Simulation summary

PET-OMat-S+D3(BJ) (machine-learned potential) gives Cs2NaInCl6 [Fm-3m] a unit cell volume (40 atoms) of 1184 Å³.
LDA predicts that AlInSbBi [Pmm2] has a unit cell volume (Z = 1) of 130.6 Å³.
r2SCAN+rVV10 predicts that AlCuI$_{4}$ [I$\bar{4}$] has a unit cell volume of 424.1 Å³ and a number of formula units Z of 2.
GGA-PBEsol gives Ni$_{4}$MoV [Pmmn] a unit cell volume (12 atoms) of 137.2 Å³ and a volume per atom of 11.44 Å³.
r2SCAN+rVV10 predicts that cadmium selenate (CdSeO$_{4}$) [Cmcm] has a unit-cell volume of 334.3 Å³, a number of formula units Z of 4 and a volume per atom of 13.93 Å³.
GGA-PBE gives CoIr$_{5}$Mg$_{2}$B$_{2}$ [P4/mbm] a unit-cell volume of 259.4 Å³ and a number of formula units Z of 2.
r²SCAN gives RhGeSe [P21] a unit cell volume (12 atoms) of 214.7 Å³ and a volume per atom of 17.89 Å³.
PET-MAD-S 1.6 (machine-learned potential) gives InGa$_{3}$BBi$_{5}$ [R3m] a volume of the conventional unit cell (hexagonal axes) of 929.9 Å³, a number of formula units Z of 3 and a volume per atom of 31.00 Å³.
GGA-PBEsol predicts that TaSbS$_{5}$ [Cmcm] has a volume of the conventional unit cell (Z = 4) of 958.3 Å³.
r²SCAN predicts that NiVSi [Pnma] has a volume of the unit cell of 146.3 Å³ and a number of atoms in the cell of 12.
rev-vdW-DF2 predicts that Cu$_{12}$Sb$_{4}$S$_{13}$ tetrahedrite has a unit-cell volume of 1100 Å³, a number of atoms in the cell of 58 and a volume per atom of 18.97 Å³.
GGA-PBEsol gives MnAgSrAs$_{2}$ [I$\bar{4}$m2] a cell volume of 209.6 Å³ and a number of atoms in the cell of 10.
GGA-PBEsol gives AuPdNi2 [I-4m2] a unit cell volume (Z = 2) of 105.5 Å³.
LDA predicts that SnSi$_{7}$ [P$\bar{4}$3m] has a cell volume of 169.6 Å³, a number of atoms in the cell of 8 and a volume per atom of 21.20 Å³.
GGA-PBEsol predicts that AlSc$_{3}$Ga$_{2}$N$_{4}$P$_{2}$ [Cm] has a unit cell volume of 372.7 Å³ and a number of formula units Z of 2.
SevenNet-l3i5 (machine-learned potential) predicts that WTiP$_{2}$ [P$\bar{3}$m1] has a cell volume of 58.53 Å³ and a number of formula units Z of 1.